Simulation summary

According to r2SCAN+SOC, Zr6Al2GaC3 (space group C2/m) has a unit cell volume of 411.9 Å³ and a number of formula units Z of 2.
According to r2SCAN+rVV10, C12H12Br2N4O3 (space group P21) has a unit cell volume (66 atoms) of 677.2 Å³ and a volume per atom of 10.26 Å³.
According to DFT (LDA), Sc2In2AlN5 (space group Imm2) has a cell volume (20 atoms) of 220.2 Å³ and a volume per atom of 11.01 Å³.
According to HISS, Ti3VTe6 (space group R-3) has a unit-cell volume (hexagonal axes) of 824.1 Å³ and a number of atoms in the cell of 30.
According to PET-MAD-S 1.6 (machine-learned potential), Cu2ZnI4 (space group I-42m) has a cell volume V (14 atoms) of 434.0 Å³ and a volume per atom of 31.00 Å³.
According to DFT-r2SCAN, SrMg11Pd (space group C2/m) has a volume of the conventional unit cell (26 atoms) of 606.8 Å³.
According to DFT-r2SCAN, Zr3Si2As4 (space group Pmm2) has a unit cell volume (Z = 2) of 331.0 Å³ and a volume per atom of 18.39 Å³.
According to DFT-PBEsol, NbZrC2 (space group P3m1) has a conventional cell volume (16 atoms) of 218.2 Å³.
According to DFT-r2SCAN, Li3PaSe4 (space group P2/c) has a volume of the conventional unit cell of 355.8 Å³, a number of formula units Z of 2 and a volume per atom of 22.24 Å³.
At the DFT-r2SCAN level, Th2N2Te (space group I4/mmm) shows a unit cell volume (10 atoms) of 221.9 Å³.
At the r2SCAN+D4 level, MgCdTe2 (space group P-4m2) shows a volume of the unit cell of 136.3 Å³ and a number of formula units Z of 1.
According to MS1, HfTaAl2 (space group Cmmm) has a unit cell volume of 138.8 Å³, a number of atoms in the cell of 8 and a volume per atom of 17.35 Å³.
At the SevenNet-0 (machine-learned potential) level, rutile vanadium(IV) oxide (space group P42/mnm) (remark: doubtful: it relaxed to a cell whose proportions differ from the given one's by over 8%) shows a conventional cell volume of 61.88 Å³, a number of atoms in the cell of 6 and a volume per atom of 10.31 Å³.
According to r2SCAN+rVV10, TlBaSn2N2 (space group P-3m1) has a conventional cell volume (6 atoms) of 126.9 Å³.
At the DFT-r2SCAN level, Rb2CoI4 (space group P21/m) shows a unit cell volume of 618.8 Å³, a number of formula units Z of 2 and a volume per atom of 44.20 Å³.
According to rMS-RPBEl, NbZn2Si (space group P4/mmm) has a volume of the unit cell of 58.47 Å³, a number of atoms in the cell of 4 and a volume per atom of 14.62 Å³.
According to r2SCAN+U, Bi2Fe2Al2O9 (space group Pbam) has a conventional cell volume of 389.7 Å³, a number of atoms in the cell of 30 and a volume per atom of 12.99 Å³.
At the r2SCAN+SOC level, La2ZnIn (space group P4/mmm) shows a cell volume (Z = 1) of 114.8 Å³.
According to r2SCAN+U, NaVW2O8 (space group P1) has a volume of the conventional unit cell of 138.5 Å³ and a number of formula units Z of 1.
At the DFT-PBE level, rock-salt ZrN (space group Fm-3m) shows a unit cell volume of 96.32 Å³, a number of formula units Z of 4 and a volume per atom of 12.04 Å³.
According to SevenNet-l3i5 (machine-learned potential), CsInBr3 (space group R-3) has a conventional cell volume (hexagonal axes) of 1189 Å³, a number of atoms in the cell of 30 and a volume per atom of 39.64 Å³.
At the SevenNet-0 (machine-learned potential) level, ScPd8 (space group I4/mmm) shows a unit cell volume (Z = 2) of 283.3 Å³ and a volume per atom of 15.74 Å³.
According to DFT-r2SCAN, BaCdTl (space group P63/mmc) has a conventional cell volume of 202.2 Å³, a number of formula units Z of 2 and a volume per atom of 33.70 Å³.
According to EAM (force field), Ag5Au3 (space group P4/mmm) has a volume of the unit cell (Z = 1) of 136.0 Å³ and a volume per atom of 17.00 Å³.